DFT results

r²SCAN+rVV10 predicts that NbTe3 (Cmcm, orthorhombic) has an exfoliation energy of 29.2 meV/Å^2.
r²SCAN+rVV10 gives Cd2Al4Cr3Te12 (C2/m) an exfoliation energy of 15.2 meV/Å^2.
r²SCAN+rVV10 predicts that IrAg2KBr8 (P-1, triclinic) has an exfoliation energy of 16.2 meV/Å^2, an E_exf per atom of 78 meV atom⁻¹, a work function of the layer of 6.55 eV, a geometric thickness of one layer (without vdW radii) of 3.42 Å and a bulk layer spacing d of 5.78 Å.
r²SCAN+rVV10 predicts that Pt3MgO8 (R-3m, rhombohedral) has an exfoliation energy of 26.5 meV/Å^2, an E_exf per atom of 73 meV atom⁻¹, an exfoliation energy for a more favorable stacking order of 27.5 meV/Å^2, a work function of the layer of 7.61 eV and a geometric thickness of one layer (without vdW radii) of 1.97 Å.
r²SCAN+rVV10 gives Cs2B12Br12 (R-3) an exfoliation energy of 7.8 meV/Å^2, an E_exf per atom of 25 meV atom⁻¹, a monolayer ionization potential of 6.68 eV, an electron affinity of an isolated layer of 3.10 eV and a geometric thickness of one layer (without vdW radii) of 5.82 Å.
r²SCAN+rVV10 predicts that GdAlCl6 (C2) has an exfoliation energy of 10.6 meV/Å^2, an E_exf per atom of 48 meV atom⁻¹, a monolayer ionization potential of 8.33 eV and an electron affinity of an isolated layer of 4.17 eV.
r²SCAN+rVV10 predicts that MnGe2Se4 (C2/m) has an exfoliation energy of 15.9 meV/Å^2 and an exfoliation energy excluding the vdW contribution of 3.91 meV/Å^2.
r²SCAN+rVV10 predicts that C17H11LaO11 (P-1, triclinic) has an exfoliation energy of 22.9 meV/Å^2, an E_exf per atom of 36 meV atom⁻¹, a rigid-layer exfoliation energy of 30.9 meV/Å^2 and a monolayer ionization potential of 5.94 eV.
r²SCAN+rVV10 predicts that MgBi2 (I4/mmm) has an exfoliation energy of 33.6 meV/Å^2, an E_exf per atom of 160 meV atom⁻¹, a single-layer electronic density of states at the Fermi energy of 0.45 per eV per atom, a work function of the layer of 3.66 eV and a geometric thickness of one layer (without vdW radii) of 3.01 Å.
r²SCAN+rVV10 gives HgI2 (P4_2/nmc, tetragonal) an exfoliation energy of 13.5 meV/Å^2, an E_exf per atom of 87 meV atom⁻¹, a monolayer ionization potential of 6.40 eV and an electron affinity of an isolated layer of 4.14 eV.
r²SCAN+rVV10 gives NiZnP2S6 (Cc, monoclinic) an exfoliation energy of 17.4 meV/Å^2.
r²SCAN+rVV10 predicts that MnCrTe4 (P2/m) has an exfoliation energy of 24.4 meV/Å^2, an E_exf per atom of 108 meV atom⁻¹, a rigid-layer exfoliation energy of 31.6 meV/Å^2, a single-layer electronic density of states at the Fermi energy of 0.27 per eV per atom and a work function of the layer of 5.26 eV.
r²SCAN+rVV10 gives Ac2GeAt2 (R-3m, rhombohedral) an exfoliation energy of 13.1 meV/Å^2, an E_exf per atom of 50 meV atom⁻¹, a monolayer ionization potential of 4.83 eV and an electron affinity of an isolated layer of 4.14 eV.
r²SCAN+rVV10 gives Ge2P2Se6 (Pc, monoclinic) an exfoliation energy of 24.1 meV/Å^2, an E_exf per atom of 80 meV atom⁻¹, a monolayer ionization potential of 5.77 eV and an electron affinity of an isolated layer of 3.71 eV.
r²SCAN+rVV10 predicts that ZnSeO3·H2O (P21/c) has an exfoliation energy of 16.3 meV/Å^2, an E_exf per atom of 27 meV atom⁻¹, a monolayer ionization potential of 6.44 eV and an electron affinity of an isolated layer of 1.26 eV.
r²SCAN+rVV10 gives Ca(N3)2·2H2O (P21/c) an exfoliation energy of 35.3 meV/Å^2, an E_exf per atom of 64 meV atom⁻¹, a rigid-layer exfoliation energy of 45.2 meV/Å^2 and a monolayer ionization potential of 5.48 eV.